DFT-r2SCAN predicts that LiOsO3 (space group R-3c) has a total magnetic moment per formula unit of 0.00 μB.
r2SCAN+U gives CePaV2O8 (space group C2) a total magnetic moment per formula unit of 3.0 μB.
r2SCAN+U predicts that Y8Ni3SnF32 (space group C2/m) (remark: the magnetic order is undecided) has a total magnetic moment per formula unit of 2.00 μB.
DFT (LDA) gives Cs2KMoCl6 (space group Fm-3m) (remark: other calculations of this phase find no net moment) a total magnetic moment per formula unit of 3.0 μB.
DFT-r2SCAN predicts that UNpO6 (space group Fmmm) (remark: the magnetic order is undecided) has a total magnetic moment per formula unit of 1.00 μB.
DFT-r2SCAN predicts that CoMn2ReO6 (space group P-1) has a total magnetic moment per formula unit of 2.0 μB.
vdW-DF-cx gives rhombohedral Bi2Te3 (space group R-3m) a total magnetic moment per formula unit of 0.00 μB.
DFT-r2SCAN predicts that WFe4NiAl4 (space group Pmmn) has a total magnetic moment per formula unit of 0.00 μB.